crystal, symmetry, functional, remark, heat of formation [eV per atom]
Nb2CN, Pmmn, WC, doubtful: it includes the strain energy of another functional's geometry, -1.0
Na2ThPuN4, P2/m, r²SCAN, -, -1.0
Na3USe4, Cmmm, r2SCAN+rVV10, -, -1.4
Sc4HfN5, Immm, r²SCAN, -, -2.2
LaScTiIr2, I-4m2, vdW-DF, doubtful: it includes the strain energy of another functional's geometry, -0.9
CaScB4, P6/mmm, r²SCAN, -, -0.6
TaFe3, Pm-3m, MS-B86bl, -, 0.0
Al2Ge2O7, C2/m, r²SCAN, -, -2.4
La6As2PS3, C2/m, r2SCAN+rVV10, -, -2.2
thortveitite-type Mn2P2O7, C2/m, GGA-PBEsol, -, -2.0
ZnPSe2S, P-1, r2SCAN+D3(BJ), -, -0.5
Sr3Al2In4, C2/m, r²SCAN, -, -0.5
MgZn3, R-3m, r²SCAN, -, -0.1
La2FeAlO6, P4/mmm, r²SCAN, -, -3.1
Pd6In3Tl2Ga, Cmmm, SOGGA11, -, -0.4
LaTaN2, R-3m, r²SCAN, -, -1.4